Formula; Symmetry; System; Method; Remark; Result
CuAuS4; P2/c; holes; r2SCAN with spin–orbit coupling; The undoped crystal's own electrons and holes change the coefficient by 10 μV/K or more up to 10¹⁸ per cm³ at 300 K, up to 10¹⁹ at 600 K and up to 10²⁰ at 900 K, and the second set's often at heavier doping and lower temperature too. Those values, of which some even have their sign reversed, hang on the gap, and on giving electrons and holes the same relaxation time. r2SCAN usually makes a gap too narrow. HSE06 gives these bands a gap of 0.71 eV; "600 K Seebeck coefficient when doped to 1e+18 carriers per cubic centimeter -37 μV K⁻¹; 600 K Seebeck coefficient when doped to 1e+19 carriers per cubic centimeter 97 μV K⁻¹; 600 K Seebeck coefficient when doped to 1e+20 carriers per cubic centimeter 207 μV K⁻¹; 600 K Seebeck coefficient when doped to 1e+21 carriers per cubic centimeter 89 μV K⁻¹"
TaMoS3Se; Cm, No. 8; -; r2SCAN+D3(BJ); -; "unit-cell parameter a 12.38 Å; b-axis length 3.289 Å; cell length c 5.700 Å; crystallographic density D_x 6.535 g/cm3; avg. NN distance r_NN 2.444 Å; conventional-cell β 98.36 degrees"